First-principles data

[r²SCAN+rVV10] MoRb₂O₂S₂ in #15: cell volume = 687.1 Å³, number of atoms in the cell = 28
[DFT-r2SCAN] NaNdS2 in R-3m: cell volume (hexagonal axes, 12 atoms) = 293.5 Å³, volume per atom = 24.46 Å³
[DFT (LDA)] monoclinic copper germanium sulphide: cell volume (24 atoms) = 419.6 Å³
[DFT-r2SCAN] ordered Cd₀.₈Hg₀.₂S in #119: cell volume (20 atoms) = 510.2 Å³
[rev-vdW-DF2] WFeCl₇ in #1: cell volume = 436.4 Å³, number of formula units Z = 2, volume per atom = 24.25 Å³
[PET-OMat-S+D3(BJ) (machine-learned potential)] Zn₂Cd₂SeTe₃ in #38: cell volume = 477.4 Å³, number of formula units Z = 2, volume per atom = 29.84 Å³
[PBE0] potassium tetrafluoroiodate(III) in #12: cell volume (Z = 2) = 255.5 Å³
[r²SCAN+U] Cr₅Mn₂O₁₂ in #2: cell volume (Z = 2) = 370.9 Å³, volume per atom = 9.760 Å³
[DFT-PBEsol] NiPtBa₂S₆ in #225: cell volume (40 atoms) = 819.4 Å³
[DFT-r2SCAN] ZnIr₂Mg₃Si₂ in #156: cell volume = 128.3 Å³, number of atoms in the cell = 8
[AM05] titanium disulphide in #29: cell volume (12 atoms) = 200.9 Å³
[DFT (LDA)] PbHfGeSiO₈ in #2: cell volume = 127.4 Å³, number of formula units Z = 1